| Compound | Space group | Theory | Atomic volume [Å³ per atom] |
|---|---|---|---|
| potassium aluminum molybdenum oxide KAlMo2O8 | P-3m1 | DFT (r2SCAN) | 16 |
| Mo2O(PO4) | I4_1/amd | r²SCAN+U | 13 |
| PrTaO4 | C2/c | hybrid DFT (HSE06) | 14 |
| barium tin telluride BaSnTe2 | P4/mmm | PET-OMAD-S (machine-learned potential) | 37 |
| V2MnGe | Ama2 | DFT (r2SCAN) | 13 |
| hafnium titanium indium carbide HfTiInC | P-3m1 | DFT (r2SCAN) | 16 |
| Al2In3Ga3N8 | P3m1 | DFT (r2SCAN) | 13 |
| Ca-Cu-Sn compound CaCuSn | Imm2 | DFT (r2SCAN) | 22 |
| InAl2BAs4 | R3m | DFT (r2SCAN) | 22 |
| strontium platinum antimonide SrPtSb | P-6m2 | MACE-MPA-0 (machine-learned potential) | 27 |
| Mn2OCl2 | Fddd | r²SCAN+U | 18 |
| Sc5TaRh6 | Cmmm | DFT (r2SCAN) | 17 |